Computed values

| compound | symmetry | functional | remark | minimum direct G0W0 band gap (r2SCAN starting point) [eV] | Eg,dir − Eg (G0W0 on r2SCAN) [eV] |
|---|---|---|---|---|---|
| alpha-terbium(III) sulfide | - | G₀W₀@r2SCAN | 4f levels left out | 1.74 | 0.00 |
| HgCd2Te3 | Cc | G₀W₀@r2SCAN | - | 1.01 | 0.00 |